Computed values

Within r2SCAN, static, by perturbation theory, ordered MgSe0.75S0.25 (R3m, rhombohedral) is found to have a largest static d for like polarisations of 3.24 pm/V and a powder-averaged static d of 2.35 pm/V.
SrLu2S4 (Pnma, orthorhombic) was studied in the static χ⁽²⁾, static, by perturbation theory, where its largest static d for like polarisations equals 0.00 pm/V and its powder-averaged static d equals 0.00 pm/V.